Au3K3PbPo (#160) by r²SCAN+rVV10 -> unit cell volume (hexagonal axes, 24 atoms) 730.1 Å³
CuMn6P5Rb2 (#107) by r²SCAN -> unit cell volume 580.7 Å³, number of formula units Z 2
CsKNa2Se2 (P-4m2) by PET-OMAD-S (machine-learned potential) -> unit cell volume 210.6 Å³, number of formula units Z 1, volume per atom 35.11 Å³
In2N3Sc (#71) by PET-OMat-S (machine-learned potential) -> unit cell volume (12 atoms) 150.8 Å³, volume per atom 12.56 Å³